r²SCAN run on Ti-Cu-Au compound Ti₃Cu₂Au (#99) finished: ρ_calc = 8.53 g/cm3
r²SCAN+rVV10 run on amorphous Al53Hf21Sc20Si6 oxide (remark: a learned potential made the glass) finished: volumetric mass density = 4.861 g/cm3, tensile modulus = 139.640 GPa, mean cation coordination number = 5.187, average bond length = 1.947 angstrom, energy of formation from the elements = -3.427 eV atom⁻¹
r²SCAN run on Hf3N4 (I4/mmm) finished: ρ_calc = 11.11 g/cm3, decomposition energy (negative if stable) = 215 meV/atom, atomization energy per atom = 7.12 eV atom⁻¹, N(EF) = 0.17 per eV per atom; vs expt.: Hf3N4 (cubic (c-Hf3N4), I-43d): density 13.06 g/cm³
r²SCAN+rVV10 run on non-crystalline germanium-tellurium-sulfur (15 at.% Ge, 50 at.% Te and 35 at.% S) (remark: a learned potential made the glass; the alloy has partly unmixed) finished: density d = 4.46 g/cm3
r²SCAN run on Zr-Ir compound ZrIr (#123) finished: ρ_calc = 13.30 g/cm3, average nearest-neighbor distance = 2.861 angstrom, a-axis length = 3.110 angstrom, cell length c = 3.659 angstrom, avg. NN distance at the Zr site (12 neighbors) = 2.944 angstrom
r²SCAN run on KYSe2 (C2/m) finished: ρ_calc = 4.026 g/cm3, average nearest-neighbor distance = 3.003 angstrom, mean Se–neighbor distance (3 nearest neighbors) = 2.889 angstrom
a learned potential run on non-crystalline gallium-germanium-antimony-sulfur (10 at.% Ga, 11.5 at.% Ge, 16 at.% Sb and 62.5 at.% S) finished: volumetric mass density = 3.401 g/cm3, atomic density = 37.34 atoms/nm³, mean coordination number (MCN) = 2.678
r²SCAN+rVV10 run on non-crystalline Si₃₃.₅B₆Ca₃.₄O₁₂.₆N₄₄.₅ (remark: a learned potential made the glass) finished: volumetric mass density = 2.861 g/cm3, tensile modulus = 189.317 GPa, mean cation coordination number = 4.071, average bond length = 1.799 angstrom, energy of formation from the elements = -1.447 eV atom⁻¹
GGA-PBEsol run on iron cobalt tin silicide FeCoSnSi₃ (#5) finished: ρ_calc = 6.578 g/cm3, average nearest-neighbor distance = 2.429 angstrom, a-axis length = 5.015 angstrom, unit cell dimension b = 7.839 angstrom, cell length c = 4.778 angstrom, angle β between the conventional lattice vectors a and c = 121.3 degrees
r²SCAN run on La₃SiO (#62) finished: ρ_calc = 6.04 g/cm3, atomization energy per atom = 5.40 eV atom⁻¹, N(EF) = 0.411 per eV per atom
r²SCAN run on chromium tungsten boride CrWB₈ (#31), (2+2) SL finished: ρ_calc = 6.692 g/cm3, average nearest-neighbor distance = 1.836 angstrom, a-axis length = 2.923 angstrom, unit cell dimension b = 11.24 angstrom, cell length c = 4.866 angstrom, mean Cr–neighbor distance (12 nearest neighbors) = 2.194 angstrom
r²SCAN+rVV10 run on indium bismuth selenide In₅BiSe (#12) finished: ρ_calc = 7.09 g/cm3, decomposition energy (negative if stable) = 50 meV/atom, atomization energy per atom = 2.79 eV atom⁻¹, N(EF) = 0.32 per eV per atom
r²SCAN run on Hf₃GeN₂ (#194) finished: ρ_calc = 12.68 g/cm3, decomposition energy (negative if stable) = 96 meV/atom, atomization energy per atom = 6.89 eV atom⁻¹, N(EF) = 0.28 per eV per atom
r²SCAN run on titanium germanide TiGe (#187) finished: ρ_calc = 4.651 g/cm3, average nearest-neighbor distance = 2.511 angstrom, a-axis length = 4.399 angstrom, cell length c = 10.27 angstrom, avg. NN distance at the Ti site (4 neighbors) = 2.649 angstrom; vs expt.: TiGe (orthorhombic, Pmm2): density 5.86 g/cm³
r²SCAN+rVV10 run on non-crystalline germanium-antimony-tellurium-selenium (34 at.% Ge, 13 at.% Sb, 23 at.% Te and 30 at.% Se) (remark: a learned potential made the glass) finished: density d = 5.17 g/cm3
r²SCAN+rVV10 run on non-crystalline Hf-Al-O (cation ratio Hf:Al = 70:30) (remark: a learned potential made the glass) finished: volumetric mass density = 8.041 g/cm3, tensile modulus = 161.353 GPa, mean cation coordination number = 5.870, average bond length = 2.035 angstrom, energy of formation from the elements = -3.590 eV atom⁻¹
r²SCAN run on erbium iron germanide ErFe₆Ge₆ (#191) finished: ρ_calc = 8.45 g/cm3, decomposition energy (negative if stable) = -6 meV/atom, N(EF) = 0.40 per eV per atom
r²SCAN run on barium arsenide BaAs₂ (#15) finished: ρ_calc = 5.494 g/cm3, average nearest-neighbor distance = 2.818 angstrom, a-axis length = 7.965 angstrom, unit cell dimension b = 4.660 angstrom, cell length c = 9.354 angstrom, angle β between the conventional lattice vectors a and c = 90.44 degrees
r²SCAN+rVV10 run on cadmium zinc iron sulfide Cd₂Zn₅Fe₂S₁₀ (#28) finished: ρ_calc = 4.12 g/cm3, decomposition energy (negative if stable) = 64 meV/atom, atomization energy per atom = 3.48 eV atom⁻¹
r²SCAN+rVV10 run on amorphous Hf75Mg25 oxide (remark: a learned potential made the glass) finished: volumetric mass density = 8.394 g/cm3, tensile modulus = 144.510 GPa, mean cation coordination number = 6.056, average bond length = 2.091 angstrom, energy of formation from the elements = -3.582 eV atom⁻¹
r²SCAN+rVV10 run on GaV₄Te₄Se₄ (#216) finished: ρ_calc = 6.00 g/cm3, decomposition energy (negative if stable) = 38 meV/atom, atomization energy per atom = 4.08 eV atom⁻¹
r²SCAN run on Sc-Zn-Al compound Sc₂ZnAl (#123) finished: ρ_calc = 4.013 g/cm3, average nearest-neighbor distance = 2.888 angstrom, a-axis length = 3.333 angstrom, cell length c = 6.790 angstrom, avg. NN distance at the Sc site (12 neighbors) = 3.043 angstrom
r²SCAN run on Bi4Ge3O12 (I-43d) finished: ρ_calc = 7.06 g/cm3, decomposition energy (negative if stable) = -25 meV/atom, atomization energy per atom = 4.49 eV atom⁻¹; vs expt.: density 7.13 g/cm³ (298 K)
r²SCAN+rVV10 run on amorphous Hf30La30Al21Si19 oxide (remark: a learned potential made the glass) finished: volumetric mass density = 5.997 g/cm3, tensile modulus = 105.153 GPa, mean cation coordination number = 5.727, average bond length = 2.143 angstrom, energy of formation from the elements = -3.523 eV atom⁻¹
r²SCAN+rVV10 run on non-crystalline Zn-Ge-In-O (cation ratio Zn:Ge:In = 68:19:13) (remark: a learned potential made the glass) finished: density d = 5.53 g/cm3
r²SCAN run on ZnRh2O5 (Cmcm) finished: ρ_calc = 6.19 g/cm3, decomposition energy (negative if stable) = 205 meV/atom, atomization energy per atom = 4.24 eV atom⁻¹
r²SCAN run on TiCr5 (Cmmm) finished: ρ_calc = 6.26 g/cm3, decomposition energy (negative if stable) = 67 meV/atom, atomization energy per atom = 3.60 eV atom⁻¹, N(EF) = 0.50 per eV per atom
r²SCAN run on Mg-Ag-Zn compound MgAgZn₃ (#11) finished: ρ_calc = 6.68 g/cm3
a learned potential run on non-crystalline germanium-silicon-arsenic-selenium-sulfur (22 at.% Ge, 16 at.% Si, 11 at.% As, 7.7 at.% Se and 43.4 at.% S) finished: volumetric mass density = 2.921 g/cm3, atomic density = 36.153 atoms/nm³, mean coordination number (MCN) = 2.847
r²SCAN run on yttrium nickel antimonide YNiSb (#216) finished: ρ_calc = 7.05 g/cm3, decomposition energy (negative if stable) = -57 meV/atom, atomization energy per atom = 4.76 eV atom⁻¹
r²SCAN run on Co16Ir3 (P-3m1) finished: ρ_calc = 11.43 g/cm3, atomization energy per atom = 5.04 eV atom⁻¹, N(EF) = 0.78 per eV per atom
GGA-PBEsol run on Nb2N3 (P-4m2) finished: ρ_calc = 7.49 g/cm3, decomposition energy (negative if stable) = 32 meV/atom, N(EF) = 0.23 per eV per atom